Simulation summary

- LuCu5S4 [P21/m]: DFT-r2SCAN net magnetic moment 0.00 μB per formula unit
- CuSn4S8 [F-43m]: DFT-r2SCAN magnetic moment 0.00 μB/formula unit
- Cr4GaB4 [Pmmn]: DFT-r2SCAN total spin moment per formula unit 0.00 μB
- Ti3CrN4 [Pm-3m]: DFT-PBE total spin moment 2.30 μB/formula unit